Within r2SCAN with the gap of HSE06, with independent particles, cubic perovskite CaTiO3 is found to have an extinction coefficient k of the film at 633 nm of 0.00 and a real part of the film's complex refractive index at 633 nm of 2.28.
Within MACE-MPA-0 (machine-learned potential), ordered In0.6Al0.4As0.6Sb0.4 (R3m) ((10-10)-plane biaxial strain: +1.5%) is found to have a volume of 30 Å^3/atom.